{"compound": "Ca2Hf7O16", "space_group": "R-3", "system": "Ca on Hf's site, site 18f at 0.0 0.37 0.89", "method": "DFT-HSE06", "remark": "further charges may be stable", "(0/-) CTL above the VBM [eV]": 0.55, "(0/-) CTL below the CBM [eV]": 5.42, "(-/2-) CTL above the VBM [eV]": 1.05, "(-/2-) CTL below the CBM [eV]": 4.93}
{"compound": "K3VO3S", "space_group": "P21/m", "system": "V vacancy", "method": "DD-RSH-CAM", "remark": "further charges may be stable", "(+/0) CTL above the VBM [eV]": 3.40}
{"compound": "Ag3TaS4", "space_group": "P-43m, No. 215", "system": "Vac(Ag)", "method": "r2SCAN+rVV10 with HSE06 band edges", "(0/-) CTL above the VBM [eV]": 0.30, "(0/-) CTL below the CBM [eV]": 2.48}
{"compound": "β-Si3N4", "space_group": "P63/m", "system": "Ce on Si's site", "method": "DFT-HSE06", "(+/0) CTL above the VBM [eV]": 0.15, "(+/0) CTL below the CBM [eV]": 5.62, "(0/-) CTL above the VBM [eV]": 3.05, "(0/-) CTL below the CBM [eV]": 2.72}
{"compound": "wurtsalt ZnZrN2", "system": "Nb(Zr)", "method": "r2SCAN with HSE06 band edges", "remark": "further charges may be stable", "(+/0) CTL above the VBM [eV]": 2.30, "(0/-) CTL above the VBM [eV]": 2.62}
{"compound": "LaZnSbO", "space_group": "P4/nmm, No. 129", "system": "Vac(La)", "method": "DFT-HSE06", "(0/-) CTL above the VBM [eV]": 0.01, "(0/-) CTL below the CBM [eV]": 0.57, "(-/2-) CTL above the VBM [eV]": 0.05, "(-/2-) CTL below the CBM [eV]": 0.53, "(2-/3-) CTL above the VBM [eV]": 0.11, "(2-/3-) CTL below the CBM [eV]": 0.47}
{"compound": "alpha-quartz SiO2", "space_group": "P3221", "system": "B on Si's site", "method": "r2SCAN with HSE06 band edges", "remark": "further charges may be stable", "(0/-) CTL above the VBM [eV]": 2.92, "(0/-) CTL below the CBM [eV]": 4.86}
{"compound": "CaGeSiO5", "space_group": "C2/c, No. 15", "system": "Vac(Si)", "method": "r2SCAN with HSE06 band edges", "remark": "further charges may be stable", "(3-/4-) CTL above the VBM [eV]": 3.55, "(3-/4-) CTL below the CBM [eV]": 2.18}
{"compound": "antifluorite Ca2Ge", "system": "H(i)", "method": "r2SCAN with HSE06 band edges", "remark": "further charges may be stable", "(+/-) CTL above the VBM [eV]": 0.88, "(+/-) CTL below the CBM [eV]": 0.15}
{"compound": "Cu6SnWS8", "space_group": "F-43m, No. 216", "system": "N(S), reduced coordinates (0.88, 0.88, 0.88), position 16e", "method": "DD-RSH-CAM", "(0/-) CTL above the VBM [eV]": 1.12, "(0/-) CTL below the CBM [eV]": 1.05}
{"compound": "skutterudite IrP3", "system": "O(P)", "method": "DD-RSH-CAM", "(0/-) CTL above the VBM [eV]": 0.00, "(0/-) CTL below the CBM [eV]": 0.51}
{"compound": "ordered Mg0.75Zn0.25O", "space_group": "Cm, No. 8", "system": "O(i)", "method": "r2SCAN with HSE06 band edges", "(+/0) CTL above the VBM [eV]": 0.89, "(+/0) CTL below the CBM [eV]": 3.43, "(0/-) CTL above the VBM [eV]": 2.94, "(0/-) CTL below the CBM [eV]": 1.38, "(-/2-) CTL above the VBM [eV]": 3.14, "(-/2-) CTL below the CBM [eV]": 1.18}
{"compound": "BaGeTeO6", "space_group": "P312, No. 149", "system": "Te(i)", "method": "r2SCAN with HSE06 band edges", "(+/0) CTL above the VBM [eV]": 3.27, "(+/0) CTL below the CBM [eV]": 1.76}
{"compound": "orthorhombic-I HfO2", "space_group": "Pbca", "system": "Sc on Hf's site", "method": "r2SCAN with HSE06 band edges", "(0/-) CTL above the VBM [eV]": 0.97, "(0/-) CTL below the CBM [eV]": 5.00}
{"compound": "scheelite-type YVO4", "space_group": "I4_1/a, No. 88", "system": "Mo(V)", "method": "DFT-HSE06", "(+/0) CTL above the VBM [eV]": 3.42, "(+/0) CTL below the CBM [eV]": 0.98}
{"compound": "Cu2MgGeTe4", "space_group": "I-42m", "system": "Mg on Cu's site", "method": "DFT-HSE06", "(+/0) CTL above the VBM [eV]": 0.85, "(+/0) CTL below the CBM [eV]": 0.03}